Task: estimate the r2SCAN result for MnFe4Al3 [I4/mmm].
Answer: volume 12.6 Å³ per atom

Task: estimate the r2SCAN+U shifted to the HSE06 gap result for Na2Ni3F8 [C2/m].
Answer: direct optical absorption onset E_onset at 1 μm⁻¹ 6.38 eV, calculated absorption onset relative to the band gap 0.22 eV, direct optical absorption onset E_onset at 10 μm⁻¹ 8.10 eV, optical absorption coefficient for vertical transitions at a wavelength of 589 nm 0.00 per μm and photovoltaic efficiency limit of a 0.5 μm film from direct optical transitions 0.0 %

Task: estimate the r2SCAN result for Sc4AlC2Bi [P-6m2].
Answer: ħω_p 4.22 eV, root-mean-square Fermi velocity 5.93 ×10⁵ m/s, bulk resistivity × electron mean free path 21.1 ×10⁻¹⁶ Ω m², ωp,min 0.55 eV, plasma frequency along the direction where it is highest 5.15 eV and ρλ product along the best axis 14.3 ×10⁻¹⁶ Ω m²

Q: What does r2SCAN give for ordered Rb0.5Na0.5RuO4 [P2/c]?
A: The Na quadrupolar coupling constant CQ (absolute value) is 2.48 MHz, the highest-frequency Na NQR line is 1.29 MHz, the Ru-site Vzz is -10.9 ×10²¹ V/m², the asymmetry parameter η of the Ru EFG tensor is 0.42, the Ru quadrupolar coupling constant CQ (absolute value) is 122 MHz and the highest-frequency Ru NQR line is 35.4 MHz.

Q: What does HSE06 give for PdPoBr2 [P21/m]?
A: The calculated single-layer band gap is 1.59 eV.

Q: What does r2SCAN give for CaIn2TiO6 [R3]?
A: The highest longitudinal-optic (LO) polar mode frequency is 675 cm⁻¹.

Task: estimate the r2SCAN+SOC result for MnAu6In [C2/m].
Answer: spin part of the magnetisation 0.36 T

Task: estimate the r2SCAN+U result for Ce2W3O12 [C2/c].
Answer: magnitude of the Ce spin magnetic moment with spin-orbit coupling 0.93 μB and total spin magnetic moment with spin-orbit coupling 1.98 μB per formula unit

Task: estimate the PBEsol result for In2AlNAs2 [I-4m2].
Answer: bulk modulus B 79 GPa

Q: What does r2SCAN give for ordered Ba0.5Sr2.5Zn2 [P4/mmm]?
A: The volume is 34.9 Å³ per atom.

Q: What does r2SCAN+rVV10 give for P2Te4O13 [P21/c]?
A: The ΔEf is -1.60 eV/atom.
In the lab, Te8O10(PO4)4 (phase not stated) shows a formation enthalpy of -5844 kJ/mol (298 K).

Task: estimate the r2SCAN+rVV10 result for the Ni (111)/1L TiS3 junction (remark: the sheet didn't stay whole).
Answer: rigid work of separation 2.44 J m-2, vertical distance between the monolayer and the surface 1.94 Å, contact work function 4.93 eV and E_vac(with sheet) − E_vac(without sheet) 0.0747 eV